Simulation summary

In$_2$Al in No. 140 by r2SCAN => cell volume V (Z = 4) 280.2 Å³
HSiAsO3 in Pnma by r²SCAN+D4 => cell volume V (24 atoms) 335.8 Å³
Ti6AuAs2 in P-62m by HSE06 => unit cell volume 147.1 Å³, number of atoms in the cell 9
Ba$_4$As$_2$Br in No. 122 by r²SCAN+rVV10 => unit cell volume (28 atoms) 980.0 Å³, volume per atom 35.00 Å³
Nd$_6$Ni$_2$Sn in No. 71 by PBE => unit-cell volume (Z = 4) 1013 Å³
rock-salt SnSb by AM05 => volume of the unit cell (8 atoms) 229.1 Å³
In2GaAl2Sb5 in Cm by PBE => volume of the unit cell 650.3 Å³, number of atoms in the cell 20
Hf$_2$CuZnGe$_2$ in No. 131 by r2SCAN => unit cell volume 195.6 Å³, number of formula units Z 2, volume per atom 16.30 Å³
Cs$_2$TaOF$_5$ in No. 107 by r²SCAN+D3(BJ)-ATM => volume of the conventional unit cell 383.0 Å³, number of atoms in the cell 18
Sr$_2$CoIrIn$_4$ in No. 38 by HSE06 => unit cell volume 380.7 Å³, number of formula units Z 2, volume per atom 23.79 Å³
Sc$_3$RhPt$_2$Al$_3$ in No. 189 by r2SCAN => unit-cell volume (9 atoms) 155.9 Å³, volume per atom 17.32 Å³
BaCu3Al2 in Cmcm by r2SCAN => cell volume 449.8 Å³, number of atoms in the cell 24